Simulation summary

## NbMoO5(OH) in Pc, #7
r²SCANh results
net magnetic moment: 0.00 μB/formula unit

## Mn2Ir2Ni5 in C2/m, #12
DFT-LDA results
remark: another spin order may be lower
net magnetic moment: 5.91 μB/formula unit

## OsRuFe2P4 in Pm, #6
HSE06 hybrid DFT results
remark: another spin order may be lower
net magnetic moment: 1.28 μB/formula unit

## LaY3O6 in Ia-3, #206
HSE06 hybrid DFT results
net magnetic moment: 0.00 μB/formula unit

## CoMnN in P4/mmm, #123
r2SCAN meta-GGA results
net magnetic moment: 1.7 μB/formula unit

## Y2FeAl3 in R-3m, #166
r2SCAN meta-GGA results
net magnetic moment: 2.56 μB/formula unit

## Cu4W3MoO16 in P1, #1
r2SCAN meta-GGA results
net magnetic moment: 0.00 μB/formula unit

## NaLiMg3Te4 in P-43m, #215
HSEsol results
net magnetic moment: 0.00 μB/formula unit

## CaLa in P4/mmm, #123
r2SCAN meta-GGA results
remark: the magnetic order is undecided
net magnetic moment: 0.2 μB/formula unit

## NbWGeSi3 in P4mm, #99
r2SCAN meta-GGA results
net magnetic moment: 0.00 μB/formula unit

## CrMnO3 in R-3
RPBE results
remark: another spin order may be lower
net magnetic moment: 1.00 μB/formula unit

## Hf2CoMg in F-43m, #216
DFT-LDA results
net magnetic moment: 0.00 μB/formula unit

## Zn3Ga24N27H2 in R3m, #160
r2SCAN meta-GGA results
net magnetic moment: 0.00 μB/formula unit

## Ag3Fe(CN)6 in P-31m
r2SCAN meta-GGA results
remark: the magnetic order is undecided
net magnetic moment: 0.00 μB/formula unit

## LiMnCl6 in C2/m, #12
r²SCAN+rVV10 results
remark: another spin order may be lower
net magnetic moment: 2.0 μB/formula unit

## WMn in Pm-3m, #221
DFT (PBE) results
remark: not the ground state; doubtful
net magnetic moment: 0.53 μB/formula unit

## HfRuFeAl in F-43m, #216
DFT (PBEsol) results
remark: other calculations of this phase find no net moment
net magnetic moment: 0.76 μB/formula unit

## Ir10CoNi in Cm
MS1 results
remark: another spin order may be lower
net magnetic moment: 2.78 μB/formula unit

## CdGaI3 in P-31m, #162
r²SCAN+rVV10 results
net magnetic moment: 0.00 μB/formula unit

## NiBe3Cd4Sn8P16 in I-4, #82
r2SCAN meta-GGA results
net magnetic moment: 0.00 μB/formula unit

## CdI2-type ZrTe2
r²SCAN+D4 results
net magnetic moment: 0.00 μB/formula unit

## Cu5Si in P-62m, #189
r2SCAN meta-GGA results
net magnetic moment: 0.00 μB/formula unit

## YUPt6 in P4/mmm, #123
r2SCAN meta-GGA results
remark: the magnetic order is undecided
net magnetic moment: 1.6 μB/formula unit

## La3FeC3 in Cmcm, #63
r2SCAN meta-GGA results
net magnetic moment: 0.00 μB/formula unit